Calculated properties

crystal; symmetry; theory; remark; result
monoclinic AsSb5; Cm, monoclinic; r2SCAN+D3(BJ); -; "unit-cell volume 379.3 Å³; number of formula units Z 2"
tetragonal AgCaFTe; P4/nmm, tetragonal; r²SCAN; -; "unit-cell volume 166.9 Å³; number of atoms in the cell 8"
tetragonal TiNbC2 (titanium niobium carbide); P4/mmm, tetragonal; GGA-PBE; -; "unit-cell volume 43.43 Å³; number of formula units Z 1"
hexagonal intermetallic MgPdGa; P-62m, hexagonal; SevenNet-0 (machine-learned potential); -; "unit-cell volume 151.6 Å³; number of formula units Z 3"
NiAsO3; R3c; SevenNet-l3i5 (machine-learned potential); not the ground state; "unit-cell volume (hexagonal axes) 333.9 Å³; number of atoms in the cell 30"
monoclinic C5H8NO3PTe; P2_1/c, monoclinic; r2SCAN+D3(BJ); -; "unit-cell volume (76 atoms) 869.1 Å³; volume per atom 11.44 Å³"
Rh5GaAs; P4/mmm; GGA-PBEsol; -; "unit-cell volume (7 atoms) 101.6 Å³; volume per atom 14.52 Å³"
triclinic intermetallic La6CoNiIn2; P-1, triclinic; r²SCAN; -; "unit-cell volume 307.9 Å³; number of atoms in the cell 10"